Computed values

O2Si [C2221, No. 20] by r²SCAN => volume of the conventional unit cell 357.7 Å³, number of atoms in the cell 24, volume per atom 14.90 Å³
IrSb [P63/mmc, No. 194] by r²SCAN => cell volume V (Z = 2) 78.27 Å³, volume per atom 19.57 Å³
Cl4LiTl [C2/m, No. 12] by r2SCAN+D3(BJ) => unit cell volume (Z = 2) 284.8 Å³
Al2GaAs3 [Imm2] by GGA-PBE => unit cell volume 285.5 Å³, number of atoms in the cell 12, volume per atom 23.79 Å³